Formula  Space group  Method  Remark  Result
Au$_8$Mn$_3$Cu  C2/m  DFT-r2SCAN  -  density of states within about 0.4 eV of the Fermi energy 0.359 states/eV per atom; spin polarization near the Fermi level -20.95 %; max. Γ phonon freq. (computed cell) 202.6 cm⁻¹; maximum spin magnetic moment on a single atom 4.273 μB
Be$_{12}$Ti  C2/m  DFT-PBEsol  doubtful: it relaxed to a cell whose proportions differ from the given one's by over 8%  density of states within about 0.4 eV of the Fermi energy 0.210 states/eV per atom